Calculated properties

With PET-OMat-S (machine-learned potential), we obtain for hexagonal V4PbC2As (P-6m2, no. 187) a unit cell volume (Z = 1) of 105.4 Å³ and a volume per atom of 13.18 Å³.